DFT results

Compound & System & Functional & Remark & Result \\
\hline
amorphous Hf$_{0.1667}$Si$_{0.1667}$O$_{0.6667}$ & Mn substitutional on Si (MnSi) & HSE06 & this method failed its lab check; a learned potential made the glass & standard deviation over sites of the transition level above valence band (+1/0) 0.39 eV; standard deviation over sites of the transition level above valence band (0/-1) 0.60 eV; standard deviation over sites of the transition level above valence band (-1/-2) 0.65 eV \\
amorphous Si–N (42.9 at.% Si and 57.1 at.% N) & Sc substitutional on Si (ScSi) & HSE06 & this method failed its lab check in oxides; a learned potential made the glass; the carrier often lies away from the defect & standard deviation over sites of the transition level above valence band (0/-1) 0.42 eV \\
amorphous In$_{0.1429}$Ga$_{0.1429}$Zn$_{0.1429}$O$_{0.5714}$ & Pd substitutional on In (PdIn) & HSE06 & this method failed its lab check; a learned potential made the glass & standard deviation over sites of the transition level above valence band (+1/0) 0.26 eV; standard deviation over sites of the transition level above valence band (0/-1) 0.29 eV \\